Simulation summary

r2SCAN meta-GGA gives tetragonal CrCsO2 (I-42d) a net magnetic moment of 0.75 μB per atom.